Calculated properties

Within SevenNet-l3i5 (machine-learned potential), Cs2Pb2F3Br3 (Pmm2) is found to have a cell volume (10 atoms) of 344.5 Å³. ordered Mg2Si0.75Ge0.25O4 (No. 6) was studied in r2SCAN, where its cell volume equals 291.6 Å³ and its number of atoms in the cell equals 28. Within r2SCAN, CaMgO2 (Pnma) is found to have a unit-cell volume (16 atoms) of 188.2 Å³. Within r²SCAN+rVV10, double perovskite IrCaBa2O6 is found to have a unit-cell volume of 579.6 Å³ and a number of formula units Z of 4.